DFT results

According to r²SCAN+U+rVV10, Co(HSeO3)2·2H2O (P21/c) has a number of electrons in occupied 3d states per Co atom of 7.2, an occupied Co 3d band centre relative to the VBM of -2.12 eV, a number of electrons in occupied 1s states per H atom of 0.4, an occupied H 1s band centre relative to the VBM of -7.52 eV, a number of electrons in occupied 4p states per Se atom of 2.1 and an occupied Se 4p band centre relative to the VBM of -5.42 eV. According to r²SCAN+rVV10, CsBaSb (P63/mmc, #194) has a number of electrons in occupied 5p states per Cs atom of 6.0, an occupied Cs 5p band centre relative to the VBM of -10.32 eV, a number of electrons in occupied 5p states per Ba atom of 6.0, an occupied Ba 5p band centre relative to the VBM of -14.18 eV, a number of electrons in occupied 5s states per Sb atom of 1.8 and an occupied Sb 5s band centre relative to the VBM of -7.99 eV. At the r2SCAN meta-GGA level, Ca2Rh4ZnSn3 (P-4m2, #115) shows a number of electrons in occupied 5p states per Sn atom of 2.9 and a normalized first moment of the occupied Sn 5p projected density of states about EF of -3.18 eV. According to r2SCAN meta-GGA, Cs2LiFe(CN)6 (Fm-3m, #225) has a number of electrons in occupied 5p states per Cs atom of 6.0, an occupied Cs 5p band centre relative to the VBM of -7.25 eV, a number of electrons in occupied 3d states per Fe atom of 6.6, an occupied Fe 3d band centre relative to the VBM of -2.29 eV, a number of electrons in occupied 2p states per C atom of 2.6 and an occupied C 2p band centre relative to the VBM of -3.51 eV. At the r²SCAN+U level, layered Na2Fe(PO4)F shows a number of electrons in occupied 3d states per Fe atom of 6.2, an occupied Fe 3d band centre relative to the VBM of -3.46 eV, a number of electrons in occupied 3p states per P atom of 1.1, an occupied P 3p band centre relative to the VBM of -6.57 eV, a number of electrons in occupied 2p states per O atom of 5.1 and an occupied O 2p band centre relative to the VBM of -4.37 eV. At the r2SCAN meta-GGA level, Tb3Ag3Ga8 (Immm) shows a number of electrons in occupied 5d states per Tb atom of 2.2, a normalized first moment of the occupied Tb 5d projected density of states about EF of -2.83 eV, a number of electrons in occupied 4d states per Ag atom of 9.7, a normalized first moment of the occupied Ag 4d projected density of states about EF of -5.62 eV, a number of electrons in occupied 4s states per Ga atom of 1.0 and a normalized first moment of the occupied Ga 4s projected density of states about EF of -7.28 eV. At the r²SCAN+U level, MgVP4O12 (C2/c, #15) shows a number of electrons in occupied 3d states per V atom of 3.5, an occupied V 3d band centre relative to the VBM of -0.92 eV, a number of electrons in occupied 3p states per P atom of 0.9, an occupied P 3p band centre relative to the VBM of -8.32 eV, a number of electrons in occupied 2p states per O atom of 4.8 and an occupied O 2p band centre relative to the VBM of -6.21 eV. According to r2SCAN meta-GGA, LaPd9Sn2 (P4/mmm) has a number of electrons in occupied 5d states per La atom of 2.2, a normalized first moment of the occupied La 5d projected density of states about EF of -3.00 eV, a number of electrons in occupied 4f states per La atom of 0.3, a normalized first moment of the occupied La 4f projected density of states about EF of -2.56 eV, a number of electrons in occupied 4d states per Pd atom of 9.3 and a normalized first moment of the occupied Pd 4d projected density of states about EF of -2.85 eV. At the r²SCAN+rVV10 level, C30H28Cl2N4O2Pt (P-1, #2) shows a number of electrons in occupied 2p states per N atom of 3.4, an occupied N 2p band centre relative to the VBM of -5.11 eV, a number of electrons in occupied 1s states per H atom of 0.7, an occupied H 1s band centre relative to the VBM of -5.91 eV, a number of electrons in occupied 5d states per Pt atom of 8.5 and an occupied Pt 5d band centre relative to the VBM of -1.74 eV. At the r2SCAN meta-GGA level, YSc2ZrSb2 (I4mm) shows a number of electrons in occupied 5s states per Sb atom of 1.5, a normalized first moment of the occupied Sb 5s projected density of states about EF of -10.11 eV, a number of electrons in occupied 5p states per Sb atom of 3.8 and a normalized first moment of the occupied Sb 5p projected density of states about EF of -3.40 eV. According to r²SCAN+rVV10, CaPbCdBr6 (P-31c, #163) has a number of electrons in occupied 6s states per Pb atom of 2.0, an occupied Pb 6s band centre relative to the VBM of -6.26 eV, a number of electrons in occupied 6p states per Pb atom of 1.3, a number of electrons in occupied 4d states per Cd atom of 10, an occupied Cd 4d band centre relative to the VBM of -7.21 eV and a number of electrons in occupied 4p states per Br atom of 5.6. At the r2SCAN meta-GGA level, MgZrCdTl (Pmmm) shows a number of electrons in occupied 6p states per Tl atom of 2.9 and a normalized first moment of the occupied Tl 6p projected density of states about EF of -2.56 eV. At the r2SCAN meta-GGA level, La4CAs (C2/c, #15) shows a number of electrons in occupied 5d states per La atom of 2.1, a number of electrons in occupied 4f states per La atom of 0.2, a normalized first moment of the occupied La 4f projected density of states about EF of -1.55 eV, a number of electrons in occupied 2p states per C atom of 3.0, a normalized first moment of the occupied C 2p projected density of states about EF of -1.92 eV and a number of electrons in occupied 4s states per As atom of 1.5. At the r²SCAN+rVV10 level, K2HgSnI6 (R3) shows a number of electrons in occupied 3p states per K atom of 6.0, an occupied K 3p band centre relative to the VBM of -13.36 eV, a number of electrons in occupied 5d states per Hg atom of 10, an occupied Hg 5d band centre relative to the VBM of -6.81 eV, a number of electrons in occupied 5s states per Sn atom of 1.9 and an occupied Sn 5s band centre relative to the VBM of -5.12 eV. According to r²SCAN+rVV10, AgCrTe4 (P2/m, #10) has a number of electrons in occupied 5p states per Te atom of 4.3 and a normalized first moment of the occupied Te 5p projected density of states about EF of -2.99 eV. According to r²SCAN+rVV10, C8H16Cu4I4S4 (P4/n) has a number of electrons in occupied 5p states per I atom of 5.5 and an occupied I 5p band centre relative to the VBM of -2.34 eV. At the r2SCAN meta-GGA level, Ba4BiScTi4O15 (Cmmm, #65) shows a number of electrons in occupied 5p states per Ba atom of 5.9, an occupied Ba 5p band centre relative to the VBM of -10.12 eV, a number of electrons in occupied 6s states per Bi atom of 1.9, an occupied Bi 6s band centre relative to the VBM of -9.53 eV, a number of electrons in occupied 6p states per Bi atom of 1.3 and an occupied Bi 6p band centre relative to the VBM of -3.45 eV. According to r2SCAN meta-GGA, LaGd3O4Cl4 (Amm2, #38) has a number of electrons in occupied 5d states per La atom of 1.2, an occupied La 5d band centre relative to the VBM of -2.15 eV, a number of electrons in occupied 4f states per La atom of 0.2, an occupied La 4f band centre relative to the VBM of -1.16 eV, a number of electrons in occupied 5d states per Gd atom of 1.2 and an occupied Gd 5d band centre relative to the VBM of -2.10 eV. According to r2SCAN meta-GGA, LiScNiSn (F-43m, #216) has a number of electrons in occupied 5p states per Sn atom of 3.6 and an occupied Sn 5p band centre relative to the VBM of -2.96 eV. At the r²SCAN+rVV10 level, LiSc2PaSe6 (R3, #146) shows a number of electrons in occupied 3d states per Sc atom of 1.6, a number of electrons in occupied 6d states per Pa atom of 2.7, a number of electrons in occupied 5f states per Pa atom of 1.7, an occupied Pa 5f band centre relative to the VBM of -0.80 eV, a number of electrons in occupied 4p states per Se atom of 4.6 and an occupied Se 4p band centre relative to the VBM of -1.61 eV. At the r2SCAN meta-GGA level, La2MnNiGe4 (Amm2, #38) shows a number of electrons in occupied 5d states per La atom of 2.2, a normalized first moment of the occupied La 5d projected density of states about EF of -2.68 eV, a number of electrons in occupied 4f states per La atom of 0.2, a normalized first moment of the occupied La 4f projected density of states about EF of -1.74 eV, a number of electrons in occupied 3d states per Mn atom of 5.6 and a normalized first moment of the occupied Mn 3d projected density of states about EF of -3.18 eV. According to r2SCAN meta-GGA, Ta3Rh4In (Pmma) has a number of electrons in occupied 5p states per In atom of 2.4 and a normalized first moment of the occupied In 5p projected density of states about EF of -3.80 eV. According to r2SCAN meta-GGA, MoNi6Sb (Pmm2, #25) has a number of electrons in occupied 5p states per Sb atom of 3.6 and a normalized first moment of the occupied Sb 5p projected density of states about EF of -5.51 eV. At the r2SCAN meta-GGA level, CaRuRhGe2 (I-4m2) shows a number of electrons in occupied 4d states per Ru atom of 7.6, a normalized first moment of the occupied Ru 4d projected density of states about EF of -2.24 eV, a number of electrons in occupied 4d states per Rh atom of 8.5, a normalized first moment of the occupied Rh 4d projected density of states about EF of -2.78 eV, a number of electrons in occupied 4s states per Ge atom of 1.4 and a normalized first moment of the occupied Ge 4s projected density of states about EF of -9.18 eV. At the r2SCAN meta-GGA level, CaSnGe2O6 (C2/c, #15) shows a number of electrons in occupied 4p states per Ge atom of 1.0, an occupied Ge 4p band centre relative to the VBM of -5.98 eV, a number of electrons in occupied 2p states per O atom of 5.1 and an occupied O 2p band centre relative to the VBM of -4.29 eV. According to r²SCAN+rVV10, gamma-CaCl2·4H2O has a number of electrons in occupied 2p states per O atom of 5.1, an occupied O 2p band centre relative to the VBM of -3.20 eV, a number of electrons in occupied 1s states per H atom of 0.4, an occupied H 1s band centre relative to the VBM of -6.05 eV, a number of electrons in occupied 3p states per Cl atom of 5.7 and an occupied Cl 3p band centre relative to the VBM of -0.48 eV. According to r²SCAN+U, AlCr3O6 (P-3m1, #164) has a number of electrons in occupied 3p states per Al atom of 0.6, an occupied Al 3p band centre relative to the VBM of -6.40 eV, a number of electrons in occupied 3d states per Cr atom of 4.1, an occupied Cr 3d band centre relative to the VBM of -3.36 eV, a number of electrons in occupied 2p states per O atom of 5.0 and an occupied O 2p band centre relative to the VBM of -5.00 eV. At the r2SCAN meta-GGA level, Ag14AlSn (Amm2, #38) shows a number of electrons in occupied 5p states per Sn atom of 3.1 and a normalized first moment of the occupied Sn 5p projected density of states about EF of -3.81 eV. At the r²SCAN+rVV10 level, C4H6CuO5 (Pmn21) shows a number of electrons in occupied 3d states per Cu atom of 9.2, an occupied Cu 3d band centre relative to the VBM of -1.95 eV, a number of electrons in occupied 1s states per H atom of 0.6, an occupied H 1s band centre relative to the VBM of -5.70 eV, a number of electrons in occupied 2p states per C atom of 2.4 and an occupied C 2p band centre relative to the VBM of -5.37 eV. According to r2SCAN meta-GGA, LiAc4CuO8 (Cmmm) has a number of electrons in occupied 2p states per O atom of 4.8 and an occupied O 2p band centre relative to the VBM of -1.54 eV. At the r2SCAN meta-GGA level, Sr4AgIn3 (P4/mmm) shows a number of electrons in occupied 4d states per Ag atom of 9.9, a normalized first moment of the occupied Ag 4d projected density of states about EF of -4.68 eV, a number of electrons in occupied 5s states per In atom of 1.6, a normalized first moment of the occupied In 5s projected density of states about EF of -5.13 eV, a number of electrons in occupied 5p states per In atom of 2.7 and a normalized first moment of the occupied In 5p projected density of states about EF of -1.17 eV. At the r2SCAN meta-GGA level, Co3Si (Pnma, #62) shows a number of electrons in occupied 3d states per Co atom of 7.9, a normalized first moment of the occupied Co 3d projected density of states about EF of -2.30 eV, a number of electrons in occupied 3p states per Si atom of 3.0 and a normalized first moment of the occupied Si 3p projected density of states about EF of -4.95 eV.